HSE06 with spin–orbit coupling run on B3 magnesium selenide, electrons as charge carriers finished: 900 K Seebeck coefficient when doped to 1e+18 carriers per cubic centimeter = -437 μV K⁻¹, 900 K Seebeck coefficient when doped to 1e+19 carriers per cubic centimeter = -245 μV K⁻¹, 900 K Seebeck coefficient when doped to 1e+20 carriers per cubic centimeter = -95 μV K⁻¹
r2SCAN with spin–orbit coupling run on BeCdSn2As4 [I-42m], electrons as charge carriers (remark: The undoped crystal's own electrons and holes change the coefficient by 10 μV/K or more up to 10¹⁸ per cm³ at 600 K and up to 10¹⁹ at 900 K, and the second set's often at heavier doping and lower temperature too. Those values hang on the gap, and on giving electrons and holes the same relaxation time. r2SCAN usually makes a gap too narrow. HSE06 gives these bands a gap of 0.60 eV) finished: 900 K Seebeck coefficient when doped to 1e+18 carriers per cubic centimeter = -147 μV K⁻¹, 900 K Seebeck coefficient when doped to 1e+19 carriers per cubic centimeter = -201 μV K⁻¹, 900 K Seebeck coefficient when doped to 1e+20 carriers per cubic centimeter = -119 μV K⁻¹
HSE06 with spin–orbit coupling run on CuAu-I ordered InGaAs2 [P-4m2], holes finished: 900 K Seebeck coefficient when doped to 1e+18 carriers per cubic centimeter = 366 μV K⁻¹, 900 K Seebeck coefficient when doped to 1e+19 carriers per cubic centimeter = 409 μV K⁻¹, 900 K Seebeck coefficient when doped to 1e+20 carriers per cubic centimeter = 231 μV K⁻¹, 900 K Seebeck coefficient when doped to 1e+21 carriers per cubic centimeter = 101 μV K⁻¹
r2SCAN with spin–orbit coupling run on scrutinyite (lead(IV) oxide), free holes (remark: The undoped crystal's own electrons and holes change the coefficient by 10 μV/K or more up to 10²¹ per cm³ at 300 K, up to 10²¹ at 600 K and up to 10²¹ at 900 K, and the second set's often at heavier doping and lower temperature too. Those values, of which some even have their sign reversed, hang on the overlap, and on giving electrons and holes the same relaxation time. r2SCAN can close a real gap) finished: 900 K Seebeck coefficient when doped to 1e+18 carriers per cubic centimeter = -64 μV K⁻¹, 900 K Seebeck coefficient when doped to 1e+19 carriers per cubic centimeter = -64 μV K⁻¹, 900 K Seebeck coefficient when doped to 1e+20 carriers per cubic centimeter = -61 μV K⁻¹, 900 K Seebeck coefficient when doped to 1e+21 carriers per cubic centimeter = 23 μV K⁻¹
r2SCAN with spin–orbit coupling run on YMgGa [P-62m], electrons as charge carriers (remark: The undoped crystal's own electrons and holes change the coefficient by 10 μV/K or more up to 10²¹ per cm³ at 300 K, up to 10²¹ at 600 K and up to 10²¹ at 900 K, and the second set's often at heavier doping and lower temperature too. Those values hang on the overlap, and on giving electrons and holes the same relaxation time. r2SCAN can close a real gap. HSE06 gives these bands no gap) finished: 900 K Seebeck coefficient when doped to 1e+18 carriers per cubic centimeter = -29 μV K⁻¹, 900 K Seebeck coefficient when doped to 1e+19 carriers per cubic centimeter = -30 μV K⁻¹, 900 K Seebeck coefficient when doped to 1e+20 carriers per cubic centimeter = -36 μV K⁻¹, 900 K Seebeck coefficient when doped to 1e+21 carriers per cubic centimeter = -63 μV K⁻¹
HSE06 with spin–orbit coupling run on K2NaGaP2 [Ibam], electrons as charge carriers finished: 900 K Seebeck coefficient when doped to 1e+18 carriers per cubic centimeter = -717 μV K⁻¹, 900 K Seebeck coefficient when doped to 1e+19 carriers per cubic centimeter = -519 μV K⁻¹, 900 K Seebeck coefficient when doped to 1e+20 carriers per cubic centimeter = -325 μV K⁻¹, 900 K Seebeck coefficient when doped to 1e+21 carriers per cubic centimeter = -151 μV K⁻¹
r2SCAN with spin–orbit coupling run on GaS2 [P-1], free holes (remark: The undoped crystal's own electrons and holes change the coefficient by 10 μV/K or more up to 10¹⁸ per cm³ at 900 K, and the second set's often at heavier doping and lower temperature too. Those values hang on the gap, and on giving electrons and holes the same relaxation time. r2SCAN usually makes a gap too narrow. HSE06 gives these bands a gap of 2.16 eV) finished: 900 K Seebeck coefficient when doped to 1e+18 carriers per cubic centimeter = 774 μV K⁻¹, 900 K Seebeck coefficient when doped to 1e+19 carriers per cubic centimeter = 601 μV K⁻¹, 900 K Seebeck coefficient when doped to 1e+20 carriers per cubic centimeter = 403 μV K⁻¹, 900 K Seebeck coefficient when doped to 1e+21 carriers per cubic centimeter = 203 μV K⁻¹
HSE06 with spin–orbit coupling run on Te2Se [P63mc], electrons as charge carriers finished: 900 K Seebeck coefficient when doped to 1e+18 carriers per cubic centimeter = -77 μV K⁻¹, 900 K Seebeck coefficient when doped to 1e+19 carriers per cubic centimeter = -197 μV K⁻¹, 900 K Seebeck coefficient when doped to 1e+20 carriers per cubic centimeter = -180 μV K⁻¹, 900 K Seebeck coefficient when doped to 1e+21 carriers per cubic centimeter = -71 μV K⁻¹